First-principles data

r²SCAN+rVV10 predicts that the FePt(101) (P4/mmm)/AgAlSe$_{2}$(101) (I$\bar{4}$2d) interface (remark: this method failed a lab check: work of separation) has a work of separation of 1.39 J/m². r²SCAN+rVV10 predicts that the CdF$_{2}$(110) (Fm$\bar{3}$m)/Gd$_{2}$O$_{3}$(110) (Ia$\bar{3}$) interface has a work of separation of 2.25 J/m², a shortest distance across of 2.16 Å and an interface dipole of 0.908 eV. r²SCAN+rVV10 predicts that Ni(111) on ZrO2(110) (polar orthorhombic hafnia structure) (remark: this method failed a lab check: a work of adhesion's change between two substrates) has a work of separation of 1.83 J/m², a work of adhesion (at most twice the metal's surface energy) of 1.83 J/m² and a contact angle of 105 degrees. When Ni on ZrO2 is measured, the work of adhesion is 0.9 J/m² (liquid metal). r²SCAN+rVV10 predicts that the CdS(110) (F$\bar{4}$3m)/SrBiO$_{3}$(10$\bar{1}$) (P2$_{1}$/c) interface, fit 2 has a work of separation of 1.02 J/m², a shortest distance across of 2.22 Å and an interface dipole of 1.99 eV. r²SCAN+rVV10 predicts that the In(110) (I4/mmm)/V$_{3}$S(100) (I$\bar{4}$2m) interface, fit 4 has a work of separation of 2.14 J/m², a shortest distance across of 2.76 Å and a contact potential of 0.477 eV. r²SCAN+rVV10 predicts that the Ti$_{5}$Si$_{3}$(0001) (P6$_{3}$/mcm)/HfO$_{2}$(101) (P4$_{2}$/nmc) interface (remark: this method failed a lab check: work of separation) has a work of separation of 2.03 J/m². r²SCAN+rVV10 predicts that the VRh$_{3}$(110) (Pm$\bar{3}$m)/CuAlS$_{2}$(110) (I$\bar{4}$2d) interface (remark: this method failed a lab check: work of separation) has a work of separation of 2.86 J/m². r²SCAN+rVV10 predicts that P4/nmm HfSiS(001) on Pm-3n W(100) has a work of separation of 2.64 J/m², a shortest distance across of 2.46 Å and a contact potential of -0.38 eV. r²SCAN+rVV10 predicts that the ScTaO$_{4}$(010) (P2/c)/BaWO$_{4}$(101) (I4$_{1}$/a) interface has a work of separation of 0.748 J/m², a shortest distance across of 2.12 Å and an interface dipole of 1.95 eV. r²SCAN+rVV10 gives the Pd$_{13}$Te$_{3}$(111) (Fd$\bar{3}$m)/BeO(10$\bar{1}$0) (P6$_{3}$mc) interface (remark: this method failed a lab check: work of separation) a work of separation of 0.94 J/m². r²SCAN+rVV10 gives the Pr$_{2}$O$_{3}$(0001) (P$\bar{3}$m1)/MoSe$_{2}$(0001) (P6$_{3}$/mmc) interface a work of separation of 0.362 J/m², a shortest distance across of 3.11 Å and an interface dipole of -0.0289 eV. r²SCAN+rVV10 predicts that Fm-3m NaI(100) on P21/c Ba3P14(010) has a work of separation of 0.221 J/m², a shortest distance across of 2.79 Å and an interface dipole of -0.722 eV. r²SCAN+rVV10 predicts that Al$_{3}$Sc(111)/AlF$_{3}$(01$\bar{1}$2) (remark: this method failed a lab check: a work of adhesion's change between two substrates) has a work of separation of 0.58 J/m², a work of adhesion (at most twice the metal's surface energy) of 0.58 J/m² and a contact angle of 128 degrees. r²SCAN+rVV10 gives P6/mmm TaB2(10-11) on P42/nmc ZrO2(100) (remark: this method failed a lab check: work of separation) a work of separation of 1.68 J/m². r²SCAN+rVV10 gives Pd(001) on O-ended PtCoO2(0001) (delafossite structure) a work of separation of 2.44 J/m², a work of adhesion (at most twice the metal's surface energy) of 2.44 J/m², a contact angle of 81 degrees and a spacing of 2.00 Å. r²SCAN+rVV10 gives the Ti$_{3}$AlN(111) (Pm$\bar{3}$m)/TiSe(10$\bar{1}$0) (P6$_{3}$/mmc) interface a work of separation of 2.62 J/m², a shortest distance across of 2.45 Å and a contact potential of 0.601 eV. r²SCAN+rVV10 gives the Au(111) (Fm$\bar{3}$m)/Pd$_{5}$B$_{2}$(201) (C2/c) interface a work of separation of 2.71 J/m², a shortest distance across of 2.20 Å and a contact potential of 0.316 eV. r²SCAN+rVV10 gives the Zr$_{2}$Si(001) (I4/mcm)/Cu(111) (Fm$\bar{3}$m) interface, fit 2 a work of separation of 3.47 J/m², a shortest distance across of 2.57 Å and a contact potential of -0.705 eV. r²SCAN+rVV10 predicts that the MnSe(100) (Fm$\bar{3}$m)/AlGaAs$_{2}$(001) (P$\bar{4}$m2) [zincblende (100)] interface has a work of separation of 1.12 J/m², a shortest distance across of 2.64 Å and an interface dipole of -0.574 eV. r²SCAN+rVV10 gives Bi(0001) on Sr-ended SrMoO3(001) (cubic perovskite structure) a work of separation of 0.71 J/m², a work of adhesion (at most twice the metal's surface energy) of 0.62 J/m² and a contact angle of 0 degrees. r²SCAN+rVV10 gives Mg(0001)/BeO(10$\bar{1}$0) (remark: this method failed a lab check: a work of adhesion's change between two substrates) a work of separation of 0.400 J/m², a work of adhesion (at most twice the metal's surface energy) of 0.405 J/m² and a contact angle of 113 degrees. r²SCAN+rVV10 gives the PtSi(100) (Pnma)/TiGa$_{3}$(101) (I4/mmm) interface a work of separation of 3.20 J/m², a shortest distance across of 2.43 Å and a contact potential of 0.61 eV. r²SCAN+rVV10 predicts that the Cu(100) (Fm$\bar{3}$m)/HfO$_{2}$(010) (Pbca) interface (remark: this method failed a lab check: work of separation) has a work of separation of 1.52 J/m². r²SCAN+rVV10 predicts that the BiOBr(001) (P4/nmm)/PbClF(001) (P4/nmm) interface has a work of separation of 0.435 J/m², a shortest distance across of 3.36 Å and an interface dipole of -0.145 eV.